Computed values

YScAg2 (P4/mmm) by PET-MAD-S 1.6 (machine-learned potential) -> bulk modulus 70 GPa
TiFe4Al3 (P4/mmm) by r²SCAN -> V_zz at the Ti nucleus -0.32 ×10²¹ V/m², η of the EFG at Ti 0.18, unsigned quadrupole coupling constant (QCC) of Ti 1.92 MHz, max. NQR freq. (Ti) 0.409 MHz
CuSnZn2O4 (Imm2), at 2 GPa by rev-vdW-DF2 -> longest O–X distance (X = first-shell neighbor) 2.209 Å, volumetric change -8.652 %
Li3NbO4 (P2/c), Cl dopant on an O site, 4g (0.26, 0.14, 0.02) by HSE06 (remark: further charges may be stable) -> transition level (-/+) above E_v 4.12 eV, transition level (-/+) below E_c 1.36 eV